Fr₃Co₂F₇ (I4/mmm, No. 139) was studied in r2SCAN+U, where its hole mass (in the ab plane) equals 10 m_e.
Within r2SCAN+rVV10, AcMgGeI (R3̄m, No. 166) is found to have a hole mass (in the ab plane) of 2.1 m_e and a hole mass (along c) of 21 m_e.